fcc Ir [Fm-3m] (spin-orbit: if heavy) was studied in the Boltzmann equation for a metal (on r2SCAN's electron-phonon coupling, with PBEsol's spin-orbit correction), where its r2SCAN electron-phonon resistivity at 300 K, SOC-corrected where applicable equals 5.40 μΩ cm, its lowest principal value of ρe-ph at 300 K from r2SCAN with any correction for spin-orbit interaction equals 5.40 μΩ cm, its r2SCAN electrical resistivity anisotropy ratio (max/min, including any SOC correction) equals 1.00, its electron mean free path λ at 300 K (r2SCAN, with any SOC correction) equals 7.8 nm, its τ_Drude(300 K) equals 8.9 fs and its 300 K resistivity of 8-nm-wide square nanowires from r2SCAN, corrected for spin-orbit interaction where applicable equals 11.0 μΩ cm.
PdNa2H2 [I4/mmm] (spin-orbit: if heavy) was studied in phonons alone in r2SCAN, at 300 K, where its r2SCAN electron-phonon resistivity at 300 K, SOC-corrected where applicable equals 39.69 μΩ cm and its electron mean free path λ at 300 K (r2SCAN, with any SOC correction) equals 22.9 nm.
Ru2ZnB [P-6m2] (spin-orbit: if heavy) was studied in phonons alone in r2SCAN, at 300 K, where its r2SCAN electron-phonon resistivity at 300 K, SOC-corrected where applicable equals 15.74 μΩ cm and its electron mean free path λ at 300 K (r2SCAN, with any SOC correction) equals 5.8 nm.